First-principles data

glassy Zr0.67B0.22Nb0.11 was studied in r²SCAN (remark: a learned potential made the glass; this method failed its lab check), where its κ_total(100 K) equals 1.92 W/(m·K), its κ_total(150 K) equals 2.70 W/(m·K), its κ_total(200 K) equals 3.46 W/(m·K), its κ_total(250 K) equals 4.22 W/(m·K), its κ_total(400 K) equals 6.52 W/(m·K) and its κ_total(500 K) equals 8.08 W/(m·K).
Within r²SCAN, glassy Ni0.5B0.28W0.22 (remark: a learned potential made the glass; this method failed its lab check) is found to have a κ_total(600 K) of 9.46 W/(m·K).
Within r²SCAN, amorphous Zr61Si39 (remark: a learned potential made the glass; this method failed its lab check) is found to have a κ_total(600 K) of 7.40 W/(m·K).
Within r²SCAN, glassy Ti0.58Ca0.24Si0.12W0.06 (remark: a learned potential made the glass; the alloy has partly unmixed; this method failed its lab check) is found to have a κ_total(100 K) of 1.39 W/(m·K), a κ_total(150 K) of 1.96 W/(m·K), a κ_total(200 K) of 2.50 W/(m·K), a κ_total(250 K) of 3.03 W/(m·K), a κ_total(400 K) of 4.61 W/(m·K) and a κ_total(500 K) of 5.68 W/(m·K).